Sr2PoTe4 (#65) by r2SCAN+rVV10 => unit-cell volume 566.6 Å³, number of formula units Z 2
HfB12 (Fm-3m) by PBEsol => cell volume V (Z = 4) 396.8 Å³
Ag3SbO4 (#13) by r2SCAN => unit-cell volume 222.1 Å³, number of formula units Z 2
Hf6GaSi (P-6m2) by TM => cell volume (8 atoms) 153.5 Å³
CuBeF5 (C2/c) by r2SCAN => volume of the unit cell 310.8 Å³, number of formula units Z 4
TiCoSi (C2/m) by r2SCAN => unit cell volume (12 atoms) 171.0 Å³
Au5Pd (#123) by PET-OMat-S (machine-learned potential) => cell volume V 104.8 Å³, number of formula units Z 1, volume per atom 17.46 Å³
PbSeO4 (#15) by SevenNet-l3i5 (machine-learned potential) => unit-cell volume 397.6 Å³, number of formula units Z 4, volume per atom 16.57 Å³
D019 Zr3Al by r2SCAN => unit cell volume (8 atoms) 168.7 Å³
In2GaAl2PAs4 (#8) by PBE => unit-cell volume 503.3 Å³, number of atoms in the cell 20, volume per atom 25.16 Å³
chalcopyrite AgGaSe2 (I-42d) by PBEsol => unit-cell volume 396.2 Å³, number of formula units Z 4
HfSiN2 (P4/mmm) by PET-OMat-S (machine-learned potential) => unit-cell volume (4 atoms) 44.99 Å³
AlB3N4 (#215) by PBEsol => unit cell volume (Z = 1) 55.70 Å³
TaHg5 (#123) by TM => unit cell volume (6 atoms) 126.2 Å³
Sn5As4P (I4/mmm) by PBEsol => volume of the unit cell (20 atoms) 457.4 Å³
V4SiTe8 (F-43m) by SevenNet-l3i5 (machine-learned potential) => cell volume V (Z = 4) 1377 Å³
HfNi9Ga2 (P4/mmm) by r2SCAN => unit-cell volume (12 atoms) 138.8 Å³
ordered NbW0.8Mo0.2 (#123) by SevenNet-l3i5 (machine-learned potential) => unit-cell volume 170.7 Å³, number of atoms in the cell 10
CeRu4As12 (#204) by r2SCAN => unit cell volume 620.5 Å³, number of formula units Z 2, volume per atom 18.25 Å³
Ca2SrAl2As4 (#12) by PBEsol => unit-cell volume (Z = 2) 434.2 Å³
Fe4SiGeO8 (#216) by LDA => volume of the unit cell (56 atoms) 544.0 Å³
InTaF8 (#147) by r2SCAN+rVV10 => unit cell volume 528.8 Å³, number of atoms in the cell 40
In5Si (#65) by r2SCAN => conventional cell volume (12 atoms) 300.5 Å³
HgSnSeTe (Amm2) by LDA => unit cell volume 213.0 Å³, number of formula units Z 2
NbNiSi (#216) by r2SCAN => conventional cell volume 179.5 Å³, number of formula units Z 4, volume per atom 14.96 Å³
YZnPtGe2 (#22) by PBEsol => unit-cell volume (Z = 4) 352.6 Å³, volume per atom 17.63 Å³
ordered Hf0.5Ti0.5N (#12) by PET-OMat-S (machine-learned potential) => unit-cell volume (24 atoms) 258.1 Å³
PtAg5 (#123) by MACE-MPA-0 (machine-learned potential) => conventional cell volume (6 atoms) 104.8 Å³
Sn6Si5C (#156) by LDA => unit cell volume 296.2 Å³, number of formula units Z 1
In2TeSe (P4mm) by r2SCAN+rVV10 => unit cell volume 110.1 Å³, number of formula units Z 1
IrAu4Zn5 (P2/m) by r2SCAN => unit cell volume (10 atoms) 152.6 Å³
Sr3CaO4 (#215) by r2SCAN => unit-cell volume 165.4 Å³, number of formula units Z 1